First-principles data

When YCuS2 (P2/m) is calculated with DFT-r2SCAN, the averaged Y self-IFC is 141 N/m, the averaged Cu self-IFC is 52 N/m and the averaged S self-IFC is 124 N/m.

We ran DFT-r2SCAN on AgScHfS4 (Imma) and found that its averaged Ag self-IFC is 58 N/m, its averaged Sc self-IFC is 128 N/m, its averaged Hf self-IFC is 165 N/m and its averaged S self-IFC is 131 N/m.